First-principles data

CaLaON (P4/mmm) was studied in r2SCAN+SOC (remark: The undoped crystal's own electrons and holes change the coefficient by 10 μV/K or more up to 10¹⁹ per cm³ at 600 K and up to 10²⁰ at 900 K, and the second set's often at heavier doping and lower temperature too. Those values, of which some even have their sign reversed, hang on the gap, and on giving electrons and holes the same relaxation time. r2SCAN usually makes a gap too narrow. HSE06 gives these bands a gap of 0.90 eV), where its undoped Seebeck coefficient at room temperature equals -133 uV/K, its undoped Seebeck coefficient at 600 K equals -89 uV/K and its undoped Seebeck coefficient at 900 K equals -74 uV/K.
Within r2SCAN+SOC, NbRuP (Pnma) (remark: The undoped crystal's own electrons and holes change the coefficient by 10 μV/K or more up to 10²¹ per cm³ at 300 K, up to 10²¹ at 600 K and up to 10²¹ at 900 K, and the second set's often at heavier doping and lower temperature too. Those values, of which some even have their sign reversed, hang on the overlap, and on giving electrons and holes the same relaxation time. r2SCAN can close a real gap. HSE06 gives these bands no gap) is found to have an undoped Seebeck coefficient at room temperature of -4 uV/K, an undoped Seebeck coefficient at 600 K of -9 uV/K and an undoped Seebeck coefficient at 900 K of -10 uV/K.
Within r2SCAN+SOC, La₃MoN₅ (I4/mcm) (remark: The undoped crystal's own electrons and holes change the coefficient by 10 μV/K or more up to 10¹⁹ per cm³ at 900 K, and the second set's often at heavier doping and lower temperature too. Those values hang on the gap, and on giving electrons and holes the same relaxation time. r2SCAN usually makes a gap too narrow. HSE06 gives these bands a gap of 1.48 eV) is found to have an undoped a-axis Seebeck coefficient at 600 K of 224 uV/K, an undoped a-axis Seebeck coefficient at 900 K of 217 uV/K, a Seebeck coefficient along c at zero doping and T = 600 K of -464 uV/K and a Seebeck coefficient along c at zero doping and T = 900 K of -253 uV/K.
Within r2SCAN+SOC, ErZnAsO (P4/nmm) is found to have an undoped Seebeck coefficient at 900 K of 361 uV/K.